DFT results

r²SCAN+D3 gives NBr3Cl2 (space group R3m, #160) a volume of the conventional unit cell (hexagonal axes) of 478.1 Å³, a number of formula units Z of 3 and a volume per atom of 26.56 Å³.